First-principles data

[r²SCAN] Sr₂₄Nb₁₅O₆₀(AsO₄) (space group R3m): total magnetic moment per formula unit = 0.00 μB
[GGA-PBEsol] ErMn₂Si₂ (space group I4/mmm) (remark: other calculations of this phase find no net moment): net magnetic moment = 6.15 μB per formula unit
[r²SCAN] W7Mo (space group P4/mmm): magnetic moment = 0.00 μB/formula unit
[r2SCAN+rVV10] FeSb₂Se₄ (space group C2/m): magnetic moment = 0.00 μB/formula unit
[r²SCAN] MgTi₅Pt₆ (space group Immm): magnetic moment = 0.00 μB per formula unit
[r2SCAN+U] Zn₃WO₆ (space group R3): net magnetic moment = 0.00 μB per formula unit
[GGA-PBE] K₂RuCl₆ (space group Fm3̄m): net magnetic moment = 2.00 μB per formula unit
[r2SCAN+rVV10] PbSiO₃ (space group Pbcm): magnetic moment = 0.00 μB per formula unit
[r2SCAN+rVV10] TlPd₂Se₃ (space group P3̄m1): total spin moment = 0.00 μB/formula unit
[r²SCAN] BiRhO₃ (space group R3c): magnetic moment = 0.00 μB/formula unit
[HSE] Mo3MnRu2 (space group P4/mmm) (remark: another spin order may be lower): net magnetic moment = 3.70 μB per formula unit
[r²SCAN] Ca3Zn2O5 (space group Pbam): net magnetic moment = 0.00 μB/formula unit
[GGA-PBEsol] NaAc2FeO6 (space group Fm-3m) (remark: not the ground state): total magnetic moment = 3.0 μB/formula unit
[GGA-PBEsol] Ni₆CuCo (space group P4/mmm) (remark: other calculations of this phase find no net moment): total spin moment per formula unit = 5.11 μB
[GGA-PBE] TlSbF₆ (space group R3̄): magnetic moment = 0.00 μB per formula unit
[GGA-PBE] ErIr₃Si₂ (space group Imma) (remark: 4f moments left out): magnetic moment = 0.00 μB per formula unit
[HSE06+D3] HgSeSO7 (space group P21/c): net moment per formula unit = 0.00 μB
[r²SCAN] SrLa₂Cu₂O₆ (space group I4/mmm): total spin moment = 0.00 μB per formula unit
[GGA-PBEsol] VNbO4 (space group Cmmm) (remark: other calculations of this phase find no net moment): total spin moment = 1.8 μB per formula unit
[GGA-PBEsol] LaFeSe₃ (space group Pnma) (remark: another spin order may be lower): total spin moment per formula unit = 2.64 μB
[r²SCAN] Y₄Mg₃Ir₂ (space group P2/m): total magnetic moment = 0.00 μB/formula unit
[r²SCAN] PaRe (space group Cmcm): magnetic moment per formula unit = 0.00 μB
[PBEsol+SOC] HoTeH (space group P6̄m2) (remark: not the ground state): total magnetic moment = 3.78 μB/formula unit
[HSE] TeO₂ (space group Fdd2): magnetic moment = 0.00 μB/formula unit
[PBEsol+SOC] Mn2SnS4 (space group Cmmm): net magnetic moment per f.u. = 0.00 μ_B
[r²SCAN] Ag₃Ge₁₅O₂₆ (space group Pm): net magnetic moment = 0.00 μB/formula unit
[r²SCAN] YVGe (space group P4/nmm): magnetic moment = 0.6 μB/formula unit
[HSE] Be2SeS (space group R3m): magnetic moment per formula unit = 0.00 μB
[r²SCAN] La2MgRh4Sb3 (space group P-4m2): magnetic moment = 0.00 μB/formula unit
[GGA-PBEsol] ZnTi₄N₃ (space group P6₃/mmc): net magnetic moment = 0.00 μB per formula unit
[r²SCAN] Sn₅SbTe₄ (space group I4/mmm): net moment per formula unit = 0.00 μB
[r²SCAN] Ba2HgWO6 (space group I4/m): magnetic moment = 0.00 μB/formula unit